We ran r2SCAN on YPd9Ga2 (P4/mmm) and found that its cell volume V is 186.2 Å³ and its number of atoms in the cell is 12. When Lu5Si3 (P6_3/mcm) is calculated with MS2, the cell volume V is 349.9 Å³, the number of formula units Z is 2 and the volume per atom is 21.87 Å³. We ran r2SCAN on La2NiCuGe2 (P-6m2) and found that its volume of the unit cell is 130.0 Å³, its number of atoms in the cell is 6 and its volume per atom is 21.67 Å³. When trigonal Se (P3221) is calculated with PBE+D3(BJ) (remark: doubtful: it relaxed to a cell whose proportions differ from the given one's by over 8%), the unit cell volume is 72.61 Å³ and the number of atoms in the cell is 3.